{"compound": "Sn₂OF₂", "space_group": "No. 11", "method": "r2SCAN+rVV10", "electron density-of-states effective mass [m_e]": 1.2, "effective conduction band density of states (300 K) [cm^-3]": 3.3e+19, "energy distance from the lowest conduction band to the next [eV]": 0.00, "mh [m_e]": 1.1, "valence-band density-of-states effective mass [m_e]": 1.1, "valence-band effective DOS at 300 K [cm^-3]": 2.9e+19}
{"compound": "Pt(111) on SrMoO4(001) (scheelite structure)", "method": "r2SCAN+rVV10", "remark": "this method failed a lab check: a work of adhesion's change between two substrates", "work of separation W_sep [J/m²]": 0.730, "Wad (capped at 2γ_metal) [J/m²]": 0.728, "equilibrium contact angle [degrees]": 131}
{"compound": "Rh₁₂TiAl₃", "space_group": "No. 42", "method": "PET-MAD-S 1.6 (machine-learned potential)", "formation energy per atom [eV atom⁻¹]": -0.52}
{"compound": "BaCaZn₂Ge₂", "space_group": "No. 44", "method": "PET-OMat-S (machine-learned potential)", "compression modulus [GPa]": 42}
{"compound": "YSnBi", "space_group": "Cmcm", "method": "r2SCAN+rVV10", "ħω_p [eV]": 5.38, "vF,rms [×10⁵ m/s]": 9.80, "interconnect figure of merit ρλ [×10⁻¹⁶ Ω m²]": 18.5, "minimum plasma energy ħω_p [eV]": 2.77, "maximum plasma energy ħω_p [eV]": 6.47, "ρλ product along the best axis [×10⁻¹⁶ Ω m²]": 13.9}
{"compound": "cubic antiperovskite Ca₃BiN", "system": "Bi interstitial, in the growth that favours it most", "method": "r2SCAN with HSE06 band edges", "defect formation energy of the +3 charge state for EF at the valence band edge [eV]": 5.42, "defect formation energy of the +2 charge state for EF at the valence band edge [eV]": 5.54, "defect formation energy of the +1 charge state for EF at the valence band edge [eV]": 5.20, "defect formation energy of the 0 charge state for EF at the valence band edge [eV]": 5.04, "defect formation energy of the -1 charge state for EF at the valence band edge [eV]": 5.24}
{"compound": "CuZn(OH)₃Cl (10-1) surface", "space_group": "No. 11", "system": "terminated by Zn over Cl, from the bulk band edges", "method": "r2SCAN+rVV10", "surface ionization potential [eV]": 6.23}
{"compound": "Hf₈Zr₃", "space_group": "No. 166", "method": "r2SCAN meta-GGA", "Fermi-level density of states g(EF) in the presence of SOC [per eV per atom]": 1.37, "atomisation energy per atom including spin-orbit effects [eV atom⁻¹]": 5.82}